First-principles data

| Formula | Space group | Case | Functional | Result | measured |
|---|---|---|---|---|---|
| N₅Nb₄ | I4/m, no. 87 | +0.75% strain applied along the [100] axis | PBEsol+DMFT | linear specific heat coefficient γ 4.563 mJ/(mol K²) | - |
| AlInO₆Te | P-31c, no. 163 | - | r²SCAN | C_V,m at 50 K 15.3 J/(mol K); C_V,m at 100 K 50.4 J/(mol K); C_V,m at 200 K 114.3 J/(mol K); C_V,m at 298 K 155.7 J/(mol K); C_V,m at 600 K 202.5 J/(mol K); C_V,m at 1000 K 216.0 J/(mol K) | - |
| Mn2SiO4 | Pnma | - | r2SCAN+U | vibrational contribution to the entropy at 50 K 7.0 J/(mol K); vibrational contribution to the entropy at 100 K 30.1 J/(mol K); vibrational contribution to the entropy at 200 K 83.3 J/(mol K); vibrational contribution to the entropy at 298 K 128.8 J/(mol K); vibrational contribution to the entropy at 600 K 229.6 J/(mol K); vibrational contribution to the entropy at 1000 K 312.9 J/(mol K) | standard entropy = 36.9 cal/(mol K) (298 K) |
| Nd2Co3Al9 | Cmcm | - | r²SCAN | energy above the ground-state hull 24 meV atom⁻¹; Fermi-level density of states 0.45 per eV per atom; γ_band 14.8 mJ/(mol K²); ρ 5.21 g/cm³ | - |
| zinc-blende MgSe | F-43m | at 1.5 GPa | GGA-PBEsol | orientation-averaged linear thermal expansion coefficient α_L(300 K) 2.640 10⁻⁶/K; Grüneisen coefficient at a temperature of 300 K 0.288; isobaric heat capacity at 300 K 45.70 J/(mol K); S_298.15 65.86 J/(mol K) | MgSe (phase not stated) at ambient pressure: standard entropy = 62.8 J/(mol K) (298 K); MgSe (rock salt, Fm-3m) at ambient pressure: heat capacity = 47.98 J/(mol K) (298 K) |
| P₂RuSc₆ | P-62m, no. 189 | - | r²SCAN | energy above the ground-state hull 56 meV atom⁻¹; cohesive energy 5.04 eV/atom; Fermi-level density of states 0.73 per eV per atom; γ_band 15.39 mJ/(mol K²); ρ 4.14 g/cm³ | - |
| CoPt₄ | I4/m, no. 87 | - | r²SCAN | energy above the ground-state hull 38 meV atom⁻¹; cohesive energy 5.57 eV/atom; Fermi-level density of states 0.89 per eV per atom; γ_band 10.55 mJ/(mol K²); ρ 19 g/cm³; E_form (SOC) -0.067 eV/atom | - |
| AlCo₂Cu₂Ni | Imm2, no. 44 | same cell size and shape as IrCo₂Cu₂Al | PBEsol+DMFT | linear specific heat coefficient γ 72.30 mJ/(mol K²) | - |
| Mg₃BN₃ (magnesium boron nitride) | P4/mmm, no. 123 | - | r²SCAN | vibrational contribution to the entropy at 50 K 2.1 J/(mol K); vibrational contribution to the entropy at 100 K 16.1 J/(mol K); vibrational contribution to the entropy at 200 K 60.9 J/(mol K); vibrational contribution to the entropy at 298 K 104.3 J/(mol K); vibrational contribution to the entropy at 600 K 201.6 J/(mol K); vibrational contribution to the entropy at 1000 K 284.2 J/(mol K) | - |
| CeRb₂S₄Th | P2/m, no. 10 | - | r2SCAN+rVV10 | energy above the ground-state hull 36 meV atom⁻¹; cohesive energy 5.10 eV/atom; Fermi-level density of states 0.62 per eV per atom; γ_band 11.76 mJ/(mol K²); ρ 4.82 g/cm³; E_form (SOC) -2.018 eV/atom | - |
| GaInO₇Zn₄ | P6₃/mmc, no. 194 | - | r²SCAN | C_V,m at 50 K 42 J/(mol K); C_V,m at 100 K 108 J/(mol K); C_V,m at 200 K 204 J/(mol K); C_V,m at 298 K 255 J/(mol K); C_V,m at 600 K 304 J/(mol K); C_V,m at 1000 K 317 J/(mol K) | - |
| Y6IrIn2 | Amm2 | - | r²SCAN | energy above the ground-state hull 44 meV atom⁻¹; cohesive energy 4.65 eV/atom; Fermi-level density of states 0.86 per eV per atom; γ_band 18.27 mJ/(mol K²); ρ 6.28 g/cm³; E_form (SOC) -0.582 eV/atom | - |
| AgNiSr₃ | C2/m, no. 12 | - | r²SCAN | energy above the ground-state hull 48 meV atom⁻¹; cohesive energy 2.67 eV/atom; Fermi-level density of states 0.73 per eV per atom; γ_band 8.55 mJ/(mol K²); ρ 4.00 g/cm³ | - |
| Cd₂Mg₂SeTe₃ | Fmm2, no. 42 | - | r²SCAN | lowest zone-center optical phonon frequency (negative if imaginary) 46.16 cm⁻¹; orientation-averaged linear thermal expansion coefficient α_L(300 K) 5.260 10⁻⁶/K; Grüneisen coefficient at a temperature of 300 K 0.543; isobaric heat capacity at 300 K 191.04 J/(mol K); S_298.15 331.52 J/(mol K) | - |
| C₂HfTa | P4/mmm, no. 123 | - | GGA-PBEsol | S_298.15 79.20 J/(mol K) | - |
| GaLa₂Pd₂ | Immm, no. 71 | - | r²SCAN | energy above the ground-state hull 25 meV atom⁻¹; cohesive energy 4.63 eV/atom; Fermi-level density of states 0.67 per eV per atom; γ_band 7.85 mJ/(mol K²); ρ 8.11 g/cm³ | - |
| VCo2Ni | R-3m | - | r²SCAN | energy above the ground-state hull 14 meV atom⁻¹; cohesive energy 4.81 eV/atom; Fermi-level density of states 0.61 per eV per atom; γ_band 5.76 mJ/(mol K²); ρ 8.69 g/cm³ | - |
| calcite-type aluminum orthoborate (AlBO3) | - | - | a learned potential, quasi-harmonic to first order, at constant pressure, without any electrons' part, on a structure that the potential relaxed and DFT didn't | heat capacity at constant pressure at 300 K by a learned potential 69.0 J/(mol K) | - |
| tetragonal CsAuCl3 perovskite | I4/mmm | - | r2SCAN+rVV10 | C_V,m at 50 K 65.0 J/(mol K); C_V,m at 100 K 94.0 J/(mol K); C_V,m at 200 K 113.5 J/(mol K); C_V,m at 298 K 119.0 J/(mol K); C_V,m at 600 K 123.0 J/(mol K); C_V,m at 1000 K 124.0 J/(mol K) | - |
| VCrRh | P4/nmm | - | r²SCAN | energy above the ground-state hull 100 meV atom⁻¹; cohesive energy 4.73 eV/atom; Fermi-level density of states 0.61 per eV per atom; γ_band 4.32 mJ/(mol K²); ρ 8.55 g/cm³ | - |
| Mn₂MoP | Cmcm, no. 63 | - | r²SCAN | energy above the ground-state hull 29 meV atom⁻¹; cohesive energy 4.25 eV/atom; Fermi-level density of states 0.59 per eV per atom; γ_band 5.60 mJ/(mol K²); ρ 7.63 g/cm³ | - |
| C₂Ga₂NbZr₃ (11-20) surface | P3m1, no. 156 | 4.9 Å thin film | PBEsol+DMFT | linear specific heat coefficient γ 11.360 mJ/(mol K²) | - |
| WC-type niobium nitride (NbN) | P-6m2, no. 187 | +4.5% shear, axes [11-20] and [1-100] | PBEsol+DMFT | linear specific heat coefficient γ 0.304 mJ/(mol K²) | unstrained NbN (phase not stated): Sommerfeld coefficient = 2.6 mJ/(mol K²) (low-temperature specific heat) |
| Nb₄S₅Se₃ | P3m1, no. 156 | - | PBEsol+DMFT | linear specific heat coefficient γ 36.88 mJ/(mol K²) | - |
| GaAlN2 | Pmc21 | - | r²SCAN | vibrational contribution to the entropy at 50 K 1.2 J/(mol K); vibrational contribution to the entropy at 100 K 8.4 J/(mol K); vibrational contribution to the entropy at 200 K 29.6 J/(mol K); vibrational contribution to the entropy at 298 K 51.6 J/(mol K); vibrational contribution to the entropy at 600 K 106.0 J/(mol K); vibrational contribution to the entropy at 1000 K 153.2 J/(mol K) | - |
| SnTi₆V | Amm2, no. 38 | - | r²SCAN | energy above the ground-state hull 67 meV atom⁻¹; cohesive energy 4.61 eV/atom; Fermi-level density of states 0.89 per eV per atom; γ_band 16.72 mJ/(mol K²); ρ 5.38 g/cm³; E_form (SOC) -0.108 eV/atom | - |
| Ag₃Al₂Mg | P4/mmm, no. 123 | - | r²SCAN | energy above the ground-state hull 56 meV atom⁻¹; cohesive energy 2.98 eV/atom; Fermi-level density of states 0.23 per eV per atom; γ_band 3.24 mJ/(mol K²); ρ 6.66 g/cm³ | - |
| W2Pd3Pt4 | C2/m | - | r²SCAN | energy above the ground-state hull 17 meV atom⁻¹; cohesive energy 5.90 eV/atom; Fermi-level density of states 0.40 per eV per atom; γ_band 8.55 mJ/(mol K²); ρ 18.04 g/cm³; E_form (SOC) -0.220 eV/atom | - |
| CCdFO₃Rb | P-6c2, no. 188 | - | r²SCAN | C_V,m at 50 K 42.7 J/(mol K); C_V,m at 100 K 81.2 J/(mol K); C_V,m at 200 K 112.7 J/(mol K); C_V,m at 298 K 128.1 J/(mol K); C_V,m at 600 K 153.3 J/(mol K); C_V,m at 1000 K 165.2 J/(mol K) | - |
| Zr2CrPt9 | P4/mmm | - | r²SCAN | energy above the ground-state hull 8 meV atom⁻¹; cohesive energy 6.35 eV/atom; Fermi-level density of states 0.68 per eV per atom; γ_band 19.1 mJ/(mol K²); ρ 17.39 g/cm³; E_form (SOC) -0.822 eV/atom | - |
| Ba₂CoMg₄Pt | Amm2, no. 38 | (1+1) SL | PBEsol+DMFT | linear specific heat coefficient γ 17.968 mJ/(mol K²) | - |
| ScTaO4 | P21/c | - | PET-OMAD-S (machine-learned potential) | lowest zone-center optical phonon frequency (negative if imaginary) 78.35 cm⁻¹; orientation-averaged linear thermal expansion coefficient α_L(300 K) 4.335 10⁻⁶/K; Grüneisen coefficient at a temperature of 300 K 0.956; isobaric heat capacity at 300 K 114.96 J/(mol K); S_298.15 114.18 J/(mol K) | - |